Computed values

With HSE06+D3, we obtain for 211 MAX phase AlTi₂C a magnetic moment per formula unit of 0.00 μB.

With DFT-LDA, we obtain for MnCu14Sn [P4/mmm] (remark: another spin order may be lower) a total magnetic moment of 4.13 μB per formula unit.

With DFT (r2SCAN), we obtain for rock-salt NbC [Fm3̄m, cubic] a net magnetic moment per f.u. of 0.00 Bohr magnetons.

With hybrid DFT (HSE06), we obtain for Ga₄HgP₄Se [Cm, monoclinic] a total magnetic moment per formula unit of 0.00 μB.

Calculations on Rb2LiMnF6 [Fm-3m] with DFT (PBEsol) (remark: another spin order may be lower) yield a magnetic moment of 4.0 μB/formula unit.

With DFT (PBEsol), we obtain for Fe₂Sr₂OS₂H₂ [I4/mmm, tetragonal] (remark: another spin order may be lower) a net magnetic moment of 6.81 μB/formula unit.

Calculations on C₆H₁₀O₂N₂·H₂O [P1̄, triclinic] with r²SCAN+rVV10 yield a magnetic moment of 0.00 μB per formula unit.

Calculations on trigonal Ge₂Sb₂Te₅ with optB86b-vdW yield a total magnetic moment per formula unit of 0.00 μB.

With DFT (r2SCAN), we obtain for orthorhombic SiS2 [Ibam] a net magnetic moment of 0.00 μB/formula unit.

With DFT (r2SCAN), we obtain for InMnCuSe₃ [Cm, monoclinic] a magnetic moment per formula unit of 0.00 μB.

With DFT (PBE), we obtain for GaPO4 [P-1] a magnetic moment of 0.00 μB/formula unit.

Calculations on Ga₄GeAs₂Te [I4̄2m, tetragonal] with HSE06+D3 yield a total spin moment of 0.00 μB per formula unit.

With DFT (r2SCAN), we obtain for Be₄CaCN₂ [R3̄m, rhombohedral] a total magnetic moment per formula unit of 0.00 μB.

With r²SCAN+rVV10, we obtain for La2MgO2Se2 [P42/nmc] a total spin moment of 0.00 μB/formula unit.

With DFT (r2SCAN), we obtain for AlB₃₁N₃₂ [P4̄3m, cubic] a total magnetic moment of 0.00 μB per formula unit.

Calculations on Ni₂FeMn [Pmmm, orthorhombic] with optB86b-vdW yield a magnetic moment of 0.00 μB per formula unit.

Calculations on MgZr3Cu4 [I4/mmm] with DFT (r2SCAN) yield a net moment of 1.56 μB/formula unit.

Calculations on MnBr₂ [P3̄m1, trigonal] with DFT (PBE) (remark: in its own antiferromagnetic order) yield a total magnetic moment of 0.00 μB per formula unit.

With DFT (r2SCAN), we obtain for IrNa₄O₅ [I4, tetragonal] a magnetic moment of 0.00 μB per formula unit.

Calculations on TiK₃S₄ [P4̄2₁c, tetragonal] with r²SCAN+rVV10 yield a total spin moment of 1.00 μB/formula unit.

With BEEF-vdW, we obtain for Cu₃Co [P4/nmm, tetragonal] (remark: another spin order may be lower) a net magnetic moment per f.u. of 1.52 Bohr magnetons.

Calculations on SnZn₂O₄ [P4₃22, tetragonal] with DFT (r2SCAN) yield a total magnetic moment of 0.00 μB/formula unit.

Calculations on TiZrHf₂CsN₅ [R3m, rhombohedral] with r²SCAN+rVV10 yield a net moment of 0.00 μB/formula unit.

Calculations on Bi₂MgSrK₂ [Pmc2₁, orthorhombic] with r²SCAN+rVV10 yield a net moment of 0.00 μB/formula unit.

Calculations on Al₃BN₄ [Pmn2₁, orthorhombic] with hybrid DFT (HSE06) yield a total spin moment per formula unit of 0.00 μB.

With r²SCAN+rVV10, we obtain for RbB₅C [P3₁, trigonal] a magnetic moment of 0.00 μB per formula unit.

Calculations on AuGa5 [I4/mcm] with DFT (PBEsol) yield a total magnetic moment of 0.00 μB per formula unit.

With DFT (r2SCAN), we obtain for RbBi3O4I2 [Amm2] a magnetic moment of 0.00 μB/formula unit.

Calculations on Ni₂VZrGe₄ [P4mm, tetragonal] with DFT (r2SCAN) (remark: another spin order may be lower) yield a total spin moment of 1.70 μB/formula unit.

Calculations on SnVS₂Se₂ [P3m1, trigonal] with r²SCAN+rVV10 (remark: another spin order may be lower) yield a magnetic moment of 1.03 μB/formula unit.

Calculations on MgCs₂SiS₄ [P2/c, monoclinic] with hybrid DFT (HSE06) yield a total spin moment per formula unit of 0.00 μB.

With DFT (PBEsol), we obtain for MnCo2FeN [P4/mmm] (remark: another spin order may be lower) a total magnetic moment of 6.75 μB per formula unit.